monoclinic Co1 Mo2 S4 [#12] was studied in PET-OMat-S (machine-learned potential), where its conventional cell volume (14 atoms) equals 213.9 Å³.
MgZnO2 [Cmmm] was studied in rigid-ion Morse (force field), where its unit-cell volume equals 198.1 Å³ and its number of atoms in the cell equals 16.
Within PET-OMat-S+D3(BJ) (machine-learned potential), α-vanadium pentoxide is found to have a unit cell volume of 181.2 Å³, a number of formula units Z of 2 and a volume per atom of 12.94 Å³.
NaAlPb2O6 [R3] was studied in r²SCAN, where its conventional cell volume (hexagonal axes) equals 365.7 Å³ and its number of atoms in the cell equals 30.
orthorhombic Hg4 Mg1 Se1 Te4 [#44] was studied in r²SCAN, where its unit cell volume equals 673.8 Å³ and its number of formula units Z equals 2.
AuTlGe [P63mc] was studied in PBEsol, where its unit cell volume equals 131.4 Å³, its number of atoms in the cell equals 6 and its volume per atom equals 21.90 Å³.
rhombohedral Bi1 Fe1 Mg2 O6 [#146] was studied in r²SCAN+rVV10, where its conventional cell volume (hexagonal axes) equals 333.0 Å³, its number of formula units Z equals 3 and its volume per atom equals 11.10 Å³.
monoclinic ordered Hf₀.₅Ti₀.₅Se₂ [#15] was studied in rVV10, where its unit cell volume equals 580.3 Å³, its number of atoms in the cell equals 24 and its volume per atom equals 24.18 Å³.
Within WC, tetragonal Cu1 Ni1 [#129] is found to have a cell volume (4 atoms) of 43.26 Å³.
ZnSiN2 [P-6m2] was studied in optB86b-vdW, where its volume of the unit cell (4 atoms) equals 46.78 Å³.
orthorhombic Ir1 W1 [#65] was studied in r²SCAN, where its volume of the conventional unit cell (8 atoms) equals 120.4 Å³.
cubic scandium trihydride was studied in PBE, where its unit-cell volume (16 atoms) equals 107.8 Å³.
tetragonal Br1 Cl4 P1 [#129] was studied in r²SCAN+rVV10, where its conventional cell volume (Z = 2) equals 331.8 Å³.
Within r²SCAN+rVV10, orthorhombic Se1 Sn1 Te2 [#63] is found to have a cell volume V of 488.5 Å³ and a number of formula units Z of 4.
Within MACE-MPA-0 (machine-learned potential), orthorhombic B2 Ga1 In4 N7 [#44] is found to have a conventional cell volume (Z = 2) of 331.4 Å³.
Within PBEsol, tetragonal Ta5 W2 [#139] is found to have a conventional cell volume of 238.3 Å³ and a number of formula units Z of 2.
Within SevenNet-l3i5 (machine-learned potential), rhombohedral Cu1 In1 O3 [#160] is found to have a unit-cell volume (hexagonal axes, Z = 3) of 175.8 Å³.
Within LDA, ZnCd3S4 [P-43m] is found to have a unit cell volume (8 atoms) of 180.7 Å³.
Within LDA, half-Heusler LuNiSb [#216] is found to have a volume of the unit cell (Z = 4) of 227.4 Å³ and a volume per atom of 18.95 Å³.
orthorhombic Nb1 Si4 Ti3 [#47] was studied in r²SCAN, where its unit cell volume equals 118.0 Å³, its number of atoms in the cell equals 8 and its volume per atom equals 14.76 Å³.
Within PET-OMat-S (machine-learned potential), tetragonal Cs1 Mn2 P2 [#139] is found to have a unit-cell volume (Z = 2) of 217.0 Å³.
rhombohedral C1 Mg1 Sn1 Te1 [#160] was studied in PET-MAD-S 1.6 (machine-learned potential), where its unit cell volume (hexagonal axes, 12 atoms) equals 296.8 Å³.
Within MACE-MPA-0 (machine-learned potential), orthorhombic Nb1 O8 Zr3 [#25] is found to have a conventional cell volume (12 atoms) of 137.9 Å³ and a volume per atom of 11.49 Å³.
Within r²SCAN, orthorhombic Ac2 H1 Li1 S3 [#71] is found to have a unit cell volume (14 atoms) of 300.6 Å³.